First-principles data

1. 2H delafossite AlCuO$_2$: WC volume of the conventional unit cell (8 atoms) 79.73 Å³, volume per atom 9.967 Å³
2. PbSrSn2O6 [I-42m]: PBE volume of the conventional unit cell (20 atoms) 276.7 Å³
3. Ti6O [P-31m]: PBEsol volume of the conventional unit cell 103.7 Å³, number of formula units Z 1
4. In$_4$SSe$_3$ [P6$_3$mc]: r²SCAN+rVV10 volume of the conventional unit cell 459.2 Å³, number of formula units Z 2, volume per atom 28.70 Å³
5. CaN$_{12}$Sr [F222]: HSE06 volume of the conventional unit cell (56 atoms) 802.6 Å³
6. Hf$_3$OTa [R-3m]: SevenNet-l3i5 (machine-learned potential) volume of the conventional unit cell (hexagonal axes) 259.6 Å³, number of formula units Z 3
7. Cl$_{14}$Ni$_{14}$RbSi$_{14}$Y$_{21}$ [R-3]: r²SCAN+rVV10 volume of the conventional unit cell (hexagonal axes) 4451 Å³, number of atoms in the cell 192
8. NdPbSb$_3$ [C2/m]: r²SCAN+rVV10 volume of the conventional unit cell (20 atoms) 603.2 Å³
9. BaZn$_3$ [P4/mmm]: MS-PBEl volume of the conventional unit cell (Z = 1) 92.03 Å³, volume per atom 23.01 Å³
10. BiGaO$_4$ [Cmmm]: r2SCAN volume of the conventional unit cell 141.0 Å³, number of atoms in the cell 12
11. ZnFe7O12 [P-1]: r²SCAN+U volume of the conventional unit cell (Z = 2) 405.2 Å³
12. Hf$_2$Si$_4$TiZr [Pm]: r2SCAN volume of the conventional unit cell 132.8 Å³, number of formula units Z 1